Simulation summary

r²SCAN run on NaPr2NbO6 (No. 14) finished: volume = 13.6 A^3/atom
r²SCAN shifted to the HSE06 gap run on Gd2PuO6 (P-3m1) finished: ordinary-ray index of refraction at a wavelength of 589 nm = 2.82, n (E ∥ c, λ = 589 nm) = 2.81
r²SCAN+rVV10 with HSE06 band edges run on I-43d Sc4C3(110)/Fm-3m lithium selenide (110) interface finished: Ev(film) - Ev(substrate) = 2.90 eV, Ec(film) - Ec(substrate) = 0.20 eV
r²SCAN run on K2Li2IrO4 (C2/m) finished: electron DOS effective mass = 3.1 m_e, effective conduction band density of states (300 K) = 1.4e+20 cm⁻³, energy difference from the first conduction band to the next with the same spin = 2.23 eV, exchange splitting between the conduction band minima of the two spin channels = 1.83 eV, hole effective mass = 2.6 m_e, valence-band density-of-states effective mass = 3.7 m_e
r²SCAN+rVV10 run on P4/nmm bismuth oxyfluoride (001) deposited on Pa-3 platinum diarsenide (100) finished: W_sep = 0.480 J/m2, minimum distance across the interface d_min = 2.32 Å, interface dipole potential step ΔV = -0.558 eV
r²SCAN+U run on olivine NiPO4 finished: ħω_p = 0.97 eV, rms electron group velocity at EF = 1.77 ×10⁵ m/s, figure of merit ρ0λ = 103 ×10⁻¹⁶ Ω m², ωp,min = 0.63 eV, maximum plasma frequency = 1.22 eV, best-axis ρλ = 68.8 ×10⁻¹⁶ Ω m²
r²SCAN run on Rh8Ir2Pt (No. 12) finished: unscreened Drude plasma frequency ħω_p = 7.56 eV, smallest principal Drude plasma energy ħω_p = 7.43 eV, ħω of the lowest plasmon = 8.88 eV, plasmonic FOM (−Re ε/Im ε) at 633 nm = 1.1, solar absorptance of an opaque sample = 17 %, luminous transmittance of a 10 nm thick film = 10 %
r²SCAN+rVV10 run on Ag3BiSe3 (No. 148) finished: computed Eg^dir = 1.23 eV, computed band gap including spin-orbit coupling = 0.76 eV
r²SCAN run on Rb6PuO6 (R-3) finished: electron band mass = 38.00 m_e
GLLB-SC run on Ba2CN2I2 (No. 12) (remark: doubtful) finished: electron band mass = 0.73 m_e
r²SCAN run on MnGeO3 (No. 161) finished: magnetic moment = 0.00 μB/atom
r²SCAN+U and HSE06 run on CuCoAs2O7 (No. 1) (remark: signs depend on the cell's orientation) finished: e11 = -0.87 C/m2, e12 = -0.14 C/m2, e13 = -0.67 C/m2, e14 = 0.17 C/m2, e15 = -0.64 C/m2, e16 = 0.16 C/m2
r²SCAN run on Ti5NbIr6 (No. 71) finished: ħω_p = 3.56 eV, rms electron group velocity at EF = 3.94 ×10⁵ m/s, figure of merit ρ0λ = 18.3 ×10⁻¹⁶ Ω m², ωp,min = 3.41 eV, maximum plasma frequency = 3.67 eV, best-axis ρλ = 14.7 ×10⁻¹⁶ Ω m²
r²SCAN run on Y2CuZn3Ga4 (No. 115) finished: Y 4d projected DOS at the Fermi level (states/eV per Y atom) = 0.65, Cu 3d projected DOS at the Fermi level (states/eV per Cu atom) = 0.11, Zn 3d projected DOS at the Fermi level (states/eV per Zn atom) = 0.016, Ga 4s projected DOS at the Fermi level (states/eV per Ga atom) = 0.039, Ga 4p projected DOS at the Fermi level (states/eV per Ga atom) = 0.31
r²SCAN+rVV10 run on La2O3-Nb2O5 glass (48 mol% Nb2O5, balance La2O3) (remark: a learned potential made the glass) finished: harmonic lattice specific heat CV at 100 K = 0.183 kJ/(kg K), harmonic lattice specific heat CV at 150 K = 0.262 kJ/(kg K), harmonic lattice specific heat CV at 200 K = 0.320 kJ/(kg K), harmonic lattice specific heat CV at 250 K = 0.362 kJ/(kg K), harmonic lattice specific heat CV at 300 K = 0.392 kJ/(kg K), harmonic lattice specific heat CV at 400 K = 0.431 kJ/(kg K)
RPA@r²SCAN run on Ta2CrCu (P4/mmm) finished: E_f = 0.08 eV atom⁻¹